{"formula": "cesium nickel cobalt fluoride Cs2NiCo3F12", "sg": "C2/m, monoclinic", "xc": "r2SCAN+U", "saturation magnetization [T]": 0.13}
{"formula": "La4RhTe2Se", "sg": "P2/m, monoclinic", "xc": "r2SCAN+rVV10", "DOS at the Fermi level [per eV per atom]": 0.72}
{"formula": "BaCrP2O7", "sg": "P-1, triclinic", "xc": "r2SCAN+U", "constant-volume specific heat (Cv, 298 K) [kJ/(kg K)]": 0.504}
{"formula": "C10H18N2O6Zn2", "sg": "P21/c", "xc": "r2SCAN+rVV10", "area-normalized exfoliation energy [meV/Å²]": 42.9, "exfoliation energy E_exf [meV per atom]": 47, "exfoliation energy without layer relaxation [meV/Å²]": 55.2, "monolayer IP [eV]": 6.46, "monolayer electron affinity χ [eV]": 2.30}
{"formula": "rutile SnO2", "sg": "P42/mnm", "case": "-1.5% uniaxial strain along [110]", "xc": "r²SCAN", "average lateral strain [%]": 0.218}
{"formula": "SmRhIn2 intermetallic", "sg": "Cmcm, orthorhombic", "xc": "r²SCAN", "wavelength at the reflectance minimum [nm]": 570, "R at the reflectance dip [%]": 48}
{"formula": "BaSiP2O8", "sg": "C2/m, monoclinic", "xc": "PET-OMAD-S+D3(BJ) (machine-learned potential)", "mean atomic volume [Å3/atom]": 12}
{"formula": "potassium tellurite", "sg": "P-3, trigonal", "case": "point defect Vac(O), at the allowed chemical potentials that minimize its formation energy", "xc": "r2SCAN with HSE06 band edges", "formation energy at the VBM for charge state +2 [eV]": -2.54, "formation energy at the VBM for charge state +1 [eV]": -0.83, "formation energy at the VBM for charge state 0 [eV]": 1.15, "formation energy at the VBM for charge state -1 [eV]": 5.57}
{"formula": "TiRhP", "sg": "P-62m", "xc": "r²SCAN", "shortest Rh–P distance [Å]": 2.35, "shortest Ti–P distance [Å]": 2.56}
{"formula": "Co5PtPdNi3 intermetallic", "sg": "Amm2, orthorhombic", "xc": "r²SCAN", "E_form [eV atom⁻¹]": 0.0}
{"formula": "Mg(0001)/Ti2N(101)", "xc": "r2SCAN+rVV10", "work of separation W_sep [J m⁻²]": 2.04, "work of adhesion (lesser of the work of separation and twice the metal surface energy) [J m⁻²]": 1.33, "Young's contact angle [°]": 0, "equilibrium interface separation deq [Å]": 2.05}
{"formula": "Ga2TeSe2", "sg": "Cc, monoclinic", "xc": "r2SCAN+rVV10", "formation energy relative to the convex hull [meV per atom]": 26, "cohesive energy Ec [eV atom⁻¹]": 3.37, "ρ [g/cm³]": 5.16, "heat of formation with spin-orbit effects included [eV atom⁻¹]": -0.570}
{"formula": "VMo3Cu4Al4 intermetallic", "sg": "I4mm, tetragonal", "case": "under 16 GPa pressure", "xc": "r²SCAN", "relative volume variation [%]": -7.876}
{"formula": "Y12Co5Sn", "sg": "Immm", "xc": "r²SCAN", "DOS at the Fermi level [per eV per atom]": 0.49}
{"formula": "BL As2SO6", "xc": "r2SCAN+rVV10", "ideal work of separation [J m⁻²]": 0.331, "shear stiffness [GPa/nm]": 25.8, "interlayer gap d_gap (nucleus to nucleus) [Å]": 1.30}
{"formula": "cesium scandium chloride CsScCl4", "sg": "Pbcn, orthorhombic", "xc": "r2SCAN with spin–orbit coupling", "spin splitting of the valence band [meV]": 0.00, "spin-splitting coefficient αVB [eV Å]": 0.00, "conduction-band spin splitting Δc [meV]": 0.00, "CB spin-splitting coefficient α [eV Å]": 0.00}
{"formula": "calcium gold tin sulfide CaAu2SnS4", "sg": "I222, orthorhombic", "xc": "r2SCAN+rVV10", "E_form [eV atom⁻¹]": -0.7}
{"formula": "zirconium oxyphosphate", "sg": "Cmce, orthorhombic", "xc": "HSE06", "calculated smallest direct band-gap energy Eg,dir [eV]": 6.16, "calculated Eg (with SOC) [eV]": 6.02}
{"formula": "inverse trirutile Cr2TeO6", "case": "in the ferromagnetic phase", "xc": "GGA-PBEsol", "net spin moment [μ_B/atom]": 0.5}
{"formula": "IrP2O5", "sg": "P1, triclinic", "xc": "r2SCAN+rVV10", "ρ [g/cm³]": 5.69, "signed distance to the hull of all other phases (positive above) [meV per atom]": 211, "cohesive energy Ec [eV atom⁻¹]": 5.30}
{"formula": "Sr3MgIn2 intermetallic", "sg": "P4/mmm, tetragonal", "xc": "r²SCAN", "E_form [eV atom⁻¹]": -0.4}
{"formula": "Rb3NpO4(OH)2·3H2O", "sg": "C2/c, monoclinic", "xc": "r²SCAN", "one-dimensional r.m.s. amplitude of vibration of rubidium atoms at 0 K [Å]": 0.055, "one-dimensional r.m.s. amplitude of vibration of neptunium atoms at 0 K [Å]": 0.034, "one-dimensional r.m.s. amplitude of vibration of oxygen atoms at 0 K [Å]": 0.076, "one-dimensional r.m.s. amplitude of vibration of hydrogen atoms at 0 K [Å]": 0.135}
{"formula": "melt-quenched amorphous Si17.7Zr7La4.7P4O66.6", "xc": "r2SCAN+rVV10", "remark": "a learned potential made the glass; this method failed its lab check; its conductivities tend to be low", "thermal conductivity at 600 K from Allen-Feldman theory [W m-1 K-1]": 0.780}
{"formula": "strontium cerium indium sulfide Sr2CeInS5", "sg": "Cmc2_1, orthorhombic", "xc": "r2SCAN+rVV10", "me* [m_0]": 0.43}
{"formula": "SrCa5S6", "sg": "C2/m", "case": "interstitial Ca", "xc": "r2SCAN with HSE06 band edges", "remark": "further charges may be stable", "(2+/+) CTL above the VBM [eV]": 3.23, "(2+/+) CTL below the CBM [eV]": 0.19, "(+/0) CTL above the VBM [eV]": 3.38, "donor ionization energy (+/0) [eV]": 0.05}
{"formula": "A15 Mo3Ge", "xc": "r2SCAN with the coupling to phonons", "Sommerfeld constant γ from r2SCAN [mJ/(mol K²)]": 6.63}
{"formula": "HfZrS2Te2", "sg": "C2/m, monoclinic", "case": "isolated sheet, 2L", "xc": "r2SCAN+SOC", "density of electronic states g(E) within roughly 0.2 eV on either side of the Fermi level [states/eV per atom]": 0.119}
{"formula": "Ba6SrZr(BO3)6", "sg": "R-3", "case": "N on O's site, site 18f at 0.04 0.15 0.38", "xc": "r2SCAN with HSE06 band edges", "(+/0) CTL above the VBM [eV]": 0.74, "donor ionization energy (+/0) [eV]": 5.14, "acceptor ionization energy (0/-) [eV]": 2.18, "(0/-) CTL below the CBM [eV]": 3.70}
{"formula": "InAl4BN6", "sg": "Cm, monoclinic", "xc": "MN15", "calculated energy gap [eV]": 5.4}
{"formula": "Mg4SnGe", "sg": "P4/mmm", "xc": "r²SCAN", "r²SCAN bandgap excluding SOC [eV]": 0.23}
{"formula": "triiron silicide", "sg": "Immm, orthorhombic", "experiment": "Fe3Si (D0_3, Fm-3m): saturation moment per atom = 1.15 μB (polycrystal, 300 K, MPMS magnetometry)", "xc": "r²SCAN", "net spin moment [μ_B/atom]": 1.8}
{"formula": "rubidium difluoroiodate", "sg": "Pca2_1, orthorhombic", "xc": "r²SCAN", "shortest I–O distance [Å]": 1.78, "shortest I–F distance [Å]": 2.01, "shortest Rb–F distance [Å]": 2.82}